Task: estimate the r2SCAN+rVV10 result for a film of NiSb(0001) on MnPS3(001).
Answer: shortest nearest-neighbor distance across the interface 2.11 Å and interfacial dipole -0.08 eV

Q: What does r2SCAN+rVV10 with HSE06 band edges give for LiBr(100) grown on Tb2O2Te(101), fit 2 (remark: 4f levels left out)?
A: The valence-band edge of LiBr above that of Tb2O2Te is -2.66 eV and the conduction-band edge of LiBr above that of Tb2O2Te is 1.71 eV.

Task: estimate the r2SCAN+U result for tetragonal barium strontium manganese oxide BaSrMnO4 (space group I4mm, tetragonal).
Answer: B/G 1.76, longitudinal wave velocity 5.92 km s⁻¹, speed of sound (transverse waves) 3.37 km s⁻¹, mean acoustic wave velocity 3.74 km s⁻¹, ΘD 465 K and minimum phonon thermal conductivity 1.2 W/m·K

Task: estimate the r2SCAN+rVV10 result for C2H12ClNNa2O8P2 (space group P21/m).
Answer: modulus of rigidity 14.0 GPa, E-modulus 36.4 GPa, Poisson coefficient 0.30, crystal density 1.93 g/cc, bulk modulus of elasticity 29.5 GPa and elastic anisotropy index Aᵁ 0.75

Q: What does DFT (r2SCAN) give for Sc4Ru3Ga (space group R-3m)?
A: The calculated Eg is 0.00 eV.

Task: estimate the hybrid DFT (HSE06) result for Rb4KBr5 (space group Immm).
Answer: calculated smallest valence-to-conduction band separation at the same k-point 5.54 eV, calculated SOC-corrected band gap 5.37 eV and calculated spin-orbit-corrected direct band-gap energy 5.37 eV

Q: What does GFN1-xTB (tight binding) give for Nb2Se (space group P4/nmm) (remark: doubtful: it relaxed to a cell whose proportions differ from the given one's by over 8%)?
A: The density of electronic states g(E) within roughly 0.2 eV on either side of the Fermi level is 1.266 states/eV per atom, the GH is 42.80 GPa, the Young's modulus E in the Hill approximation is 108.3 GPa, the elastic stiffness c11 is 127.0 GPa, the elastic stiffness c12 is 53.52 GPa and the elastic stiffness c13 is 52.18 GPa.

Task: estimate the DFT (r2SCAN) result for tetragonal Nb2PtAu intermetallic (space group I4/mmm, tetragonal).
Answer: Nb–Nb nearest-neighbor distance 2.83 Å and first-neighbor distance r(Pt–Au) 2.83 Å

Task: estimate the DFT (r2SCAN) result for Y2Ni3CuSi4 (space group P-4m2).
Answer: average Bader charge of Y 1.73 e, average Bader charge of Ni -0.89 e, average Bader charge of Cu -0.39 e and average Bader charge of Si -0.10 e

Task: estimate the r2SCAN+rVV10 result for monoclinic manganese chromium telluride MnCr2Te6 (space group C2/m, monoclinic).
Answer: Mn 3d contribution to N(EF) in states per eV per Mn atom 0.14, Cr 3d contribution to N(EF) in states per eV per Cr atom 0.23, Te 5s contribution to N(EF) in states per eV per Te atom 0.009 and Te 5p contribution to N(EF) in states per eV per Te atom 0.38

Q: What does PBEsol+DMFT give for triclinic iron nitride FeN4 (space group P-1, triclinic) (-1% isotropic strain within the (001) plane)?
A: The largest local d moment surviving at long times in the paramagnet is 0.235 μ_B, the highest instantaneous on-site magnetic moment of the d electrons is 1.328 μ_B and the quasiparticle mass renormalisation is 1.413.

Q: What does MACE-MPA-0 (machine-learned potential) give for tetragonal Ta3V4 intermetallic (space group I4/mmm, tetragonal)?
A: The mean atomic volume is 15.4 A^3/atom.

Q: What does DFT (r2SCAN) give for cubic sodium tungsten oxide Na2WO4 (space group Fd-3m, cubic) (temperature: 600 K)?
A: The cutoff frequency for 50% of the phonon heat transport in 100 nm grains is 59 cm⁻¹ and the cutoff frequency for 90% of the phonon heat transport in 100 nm grains is 372 cm⁻¹.

Task: estimate the DFT (r2SCAN) result for rhombohedral BaMg2In4Ga intermetallic (space group R-3m, rhombohedral).
Answer: unsigned quadrupole coupling constant (QCC) of Mg 1.64 MHz, highest-frequency Mg NQR line 0.493 MHz, electric field gradient Vzz at Ga -8.40 ×10²¹ V/m², (Vxx − Vyy)/Vzz at the Ga site 0.00, unsigned quadrupole coupling constant (QCC) of Ga 34.7 MHz and highest-frequency Ga NQR line 17.4 MHz

Q: What does WC give for cubic lithium hafnium rhodium germanide LiHfRhGe (space group F-43m, cubic)?
A: The calculated minimum vertical band gap is 1.952 eV.

Q: What does DFT (r2SCAN) give for orthorhombic Ni5IrZn6 intermetallic (space group Cmmm, orthorhombic)?
A: The plasma energy is 4.81 eV, the RMS Fermi velocity is 5.08 ×10⁵ m/s, the electrical resistivity times electron MFP is 12.3 ×10⁻¹⁶ Ω m², the minimum plasma frequency is 4.73 eV, the maximum plasma frequency is 4.95 eV and the electrical resistivity times electron mean free path (ρ·λ) for transport along the best axis is 11.6 ×10⁻¹⁶ Ω m².

Task: estimate the r2SCAN with HSE06 band edges result for the point defect Va_Si in high-temperature BaSiO3 (in the growth regime where the defect forms most readily).
Answer: formation energy at the VBM for charge state +2 1.84 eV, formation energy at the VBM for charge state +1 2.81 eV, formation energy at the VBM for charge state 0 4.55 eV, formation energy at the VBM for charge state -1 6.86 eV, formation energy at the VBM for charge state -2 10.16 eV and formation energy at the VBM for charge state -3 14.51 eV

Task: estimate the DFT (r2SCAN) result for HfTi2Al2 (space group P4/mbm).
Answer: electric field gradient Vzz at Hf 2.96 ×10²¹ V/m², (Vxx − Vyy)/Vzz at the Hf site 0.00, unsigned quadrupole coupling constant (QCC) of Hf 241 MHz, highest-frequency Hf NQR line 51.7 MHz, electric field gradient Vzz at Ti -4.27 ×10²¹ V/m² and (Vxx − Vyy)/Vzz at the Ti site 0.29

Q: What does r2SCAN+rVV10 give for Ga2Se3 (space group I41md)?
A: The average Bader charge of Ga is 1.06 e and the average Bader charge of Se is -0.71 e.

Q: What does hybrid DFT (HSE06) give for the point defect Va_N in orthorhombic Zn2SnSiN4 (space group Pmn21, orthorhombic) (Wyckoff position 2a (0, 0.68, 0.33))?
A: The ε(+2/+1) − Ev is 0.09 eV, the Ec − ε(+2/+1) is 2.47 eV, the ε(+1/0) − Ev is 2.52 eV and the Ec − ε(+1/0) is 0.03 eV.

Q: What does DFT (r2SCAN) give for SrRuF6 (space group P-1)?
A: The C44 is 29.8 GPa, the C55 is 33.8 GPa, the C66 is 24.9 GPa, the C14 is 3.7 GPa, the C15 is 3.2 GPa and the C16 is 0.9 GPa.

Task: estimate the PBEsol+DMFT result for tetragonal VCr2 intermetallic (space group I4/mmm, tetragonal).
Answer: largest local d moment surviving at long times in the paramagnet 0.100 μ_B, highest instantaneous on-site magnetic moment of the d electrons 1.933 μ_B and quasiparticle mass renormalisation 1.207

Task: estimate the r2SCAN shifted to the HSE06 gap result for triclinic Ca4GeN4 (space group P-1, triclinic).
Answer: refractive index in the long-wavelength limit 2.29, ion-clamped dielectric constant 5.26, real part of the complex refractive index at 589 nm 2.43, Δn(λ → ∞) 0.060, optical anisotropy Δn (589 nm) 0.075 and direct optical absorption onset E_onset at 1 μm⁻¹ 2.79 eV

Q: What does r2SCAN+U give for the (010) surface plane of orthorhombic strontium cobalt rhodium oxide Sr2CoRhO5 (space group Cmc21, orthorhombic) (terminated by half a layer of O, with Co beneath)?
A: The local magnetic moment of the topmost O atoms is 0.41 μ_B and the local magnetic moment of the topmost Co atoms is 2.63 μ_B.

Q: What does r2SCAN+rVV10 give for monoclinic chromium uranium selenide CrUSe4 (space group P2/m, monoclinic)?
A: The electric field gradient Vzz at Cr is -1.68 ×10²¹ V/m², the (Vxx − Vyy)/Vzz at the Cr site is 0.71, the unsigned quadrupole coupling constant (QCC) of Cr is 6.09 MHz and the highest-frequency Cr NQR line is 3.29 MHz.

Q: What does HSE06+D3 give for triclinic C6H7ClO3 (space group P1, triclinic)?
A: The calculated Eg is 6.68 eV.

Task: estimate the DFT (r2SCAN) result for cubic Ti2VAl intermetallic (space group Fm-3m, cubic).
Answer: calculated Eg 0.00 eV

Q: What does DFT (r2SCAN) give for monoclinic Ca2Mg3Ga intermetallic (space group Cm, monoclinic)?
A: The imaginary dielectric function ε2 (interband only) at 0.5 eV is 61, the imaginary dielectric function ε2 (interband only) at 0.75 eV is 78, the imaginary dielectric function ε2 (interband only) at 1 eV is 58, the imaginary dielectric function ε2 (interband only) at 1.25 eV is 34, the imaginary dielectric function ε2 (interband only) at 1.5 eV is 24 and the imaginary dielectric function ε2 (interband only) at 2 eV is 11.

Q: What does TM give for the point defect Zn_Co in inverse Heusler Mn2CoGe (space group F-43m, cubic) (25% Zn doping) (remark: doubtful)?
A: The density of electronic states g(E) within roughly 0.4 eV on either side of the Fermi level is 0.667 states/eV per atom, the degree of spin polarisation around EF is 49.53 %, the total spin magnetic moment of the cell is 11.61 μ_B and the largest atomic spin magnetic moment is 2.792 μ_B.

Q: What does hybrid DFT (HSE06) give for Na3HfNbSi3O12 (space group Cc)?
A: The calculated Eg is 4.72 eV.

Task: estimate the r2SCAN+rVV10 with HSE06 band edges result for the point defect Te_i in rhombohedral ordered ZnTe0.25Se0.75 (space group R3m, rhombohedral) (in the growth regime where the defect forms most readily) (remark: further charges may be stable).
Answer: formation energy at the VBM for charge state 0 3.05 eV and formation energy at the VBM for charge state -1 4.95 eV

Task: estimate the PET-OMat-S (machine-learned potential) result for hexagonal TaNi6Ga intermetallic (space group P-6m2, hexagonal).
Answer: mean atomic volume 11.9 A^3/atom